DFT results

Q: What does PBEsol+DMFT give for ScNi3B2 (P6/mmm)?
A: The linear specific heat coefficient γ is 11.784 mJ/(mol K²).